First-principles data

According to r2SCAN, tetragonal PdSbO₄ [I4₁md, #109] has a total magnetic moment of 1.00 μB per formula unit.
According to r2SCAN, orthorhombic Ni₂MnS₃ [Imm2, #44] has a total magnetic moment of 1.00 μB per formula unit.
According to r2SCAN, SrHg2F6 [Immm] has a total magnetic moment of 0.00 μB per formula unit.
At the r2SCAN level, triclinic La₇LuInAl₇O₂₄ [P1, #1] shows a total magnetic moment of 0.00 μB per formula unit.
At the r2SCAN+rVV10 level, orthorhombic MnRhSe₂ [Pmm2, #25] shows a total magnetic moment of 0.00 μB per formula unit.
At the HSE06+D3 level, rhombohedral Mg₅SeS₄ [R3m, #160] shows a total magnetic moment of 0.00 μB per formula unit.
According to r2SCAN+rVV10, monoclinic Rh₃Te₄ [C2/m, #12] has a total magnetic moment of 0.00 μB per formula unit.
According to r2SCAN, rhombohedral Zr₂TiPb₂C₂ [R3̄m, #166] has a total magnetic moment of 0.00 μB per formula unit.
According to r2SCAN+rVV10, tetragonal LaCu₂Ga₂ [I4/mmm, #139] has a total magnetic moment of 0.00 μB per formula unit.
At the r2SCAN level, ilmenite NiTiO3 [R-3] shows a total magnetic moment of 0.00 μB per formula unit.
According to r2SCAN, ErAu4 [I4/m] (remark: other calculations of this phase find no net moment) has a total magnetic moment of 2.9 μB per formula unit.
At the r2SCAN level, monoclinic Nd₆RhTe₅ [C2/m, #12] (remark: 4f moments left out; the magnetic order is undecided) shows a total magnetic moment of 1.05 μB per formula unit.
At the AM05 level, monoclinic Zr₄VWN₆ [C2/m, #12] (remark: not the ground state) shows a total magnetic moment of 1.71 μB per formula unit.
According to r2SCAN, hexagonal CoAl₆Ge₂ [P6̄2m, #189] has a total magnetic moment of 0.00 μB per formula unit.
At the MVS level, tetragonal BaLuCuCoO₅ [P4mm, #99] (remark: another spin order may be lower) shows a total magnetic moment of 3.96 μB per formula unit.
According to LDA, tetragonal Cs₂IrCl₄IBr [I4mm, #107] (remark: another spin order may be lower) has a total magnetic moment of 0.87 μB per formula unit.
At the r2SCAN0 level, triclinic Sr₃Y₈CrF₃₂ [P1, #1] (remark: the magnetic order is undecided) shows a total magnetic moment of 4.00 μB per formula unit.
At the r2SCAN level, rhombohedral Ga(H₂PO₂)₃ [R3̄c, #167] shows a total magnetic moment of 0.00 μB per formula unit.
At the rev-vdW-DF2 level, BeZrTe [R-3m] shows a total magnetic moment of 0.00 μB per formula unit.
At the r2SCAN+U level, orthorhombic Lu₂TiO₅ [Pnma, #62] shows a total magnetic moment of 0.00 μB per formula unit.
At the r2SCAN level, LiSiAsTe [Pca21] shows a total magnetic moment of 0.00 μB per formula unit.
According to HSE06, orthorhombic NaBeH₃ [Immm, #71] has a total magnetic moment of 0.00 μB per formula unit.
According to r2SCAN, trigonal Y₇As₃Se₆ [P3̄1m, #162] has a total magnetic moment of 0.00 μB per formula unit.
According to r2SCAN, tetragonal Mg₆VO₈ [I4/mmm, #139] (remark: other calculations of this phase find no net moment) has a total magnetic moment of 1.01 μB per formula unit.
At the r2SCAN+U level, triclinic CaZnV₂O₆ [P1̄, #2] shows a total magnetic moment of 2.0 μB per formula unit.
At the PBE level, trigonal LaVTaO₆ [P312, #149] (remark: another spin order may be lower) shows a total magnetic moment of 1.00 μB per formula unit.
At the HSE06 level, hexagonal AlSe (aluminum monoselenide) [P6₃/mmc, #194] shows a total magnetic moment of 0.00 μB per formula unit.
At the r2SCAN level, CsCrBr3 [C2/m] (remark: other calculations of this phase find no net moment) shows a total magnetic moment of 4.0 μB per formula unit.
At the r2SCAN level, Ac2CoRu3B4 [C2] shows a total magnetic moment of 0.00 μB per formula unit.
According to r2SCAN+U, triclinic Li₂TiSiO₅ (lithium titanium silicate) [P1̄, #2] has a total magnetic moment of 0.00 μB per formula unit.
According to HSE06, monoclinic InNbO₄ (indium niobate) [P2/c, #13] has a total magnetic moment of 0.00 μB per formula unit.
According to LDA, orthorhombic MnAlO₂Cl₂ [Pmm2, #25] (remark: another spin order may be lower) has a total magnetic moment of 4.00 μB per formula unit.